Crystal, Space group, Case, Method, Result
BaNi2Sb2, C2/m, -, r²SCAN, interband contribution to ε2 at 3 eV 8.0; interband contribution to ε2 at 5 eV 6.9
Ta₂MoMn, No. 51, -, r²SCAN, N(EF) 0.62 per eV per atom
chalcopyrite MgSnAs₂, No. 122, "interstitial H atom, in the growth that favours it most", r²SCAN+rVV10 with HSE06 band edges, "E_f(q = +1, EF = E_VBM) 0.79 eV; E_f(q = -1, EF = E_VBM) 2.87 eV"
KLiGeCl₆, No. 216, -, r²SCANh, mean atomic volume 24.6 Å³/atom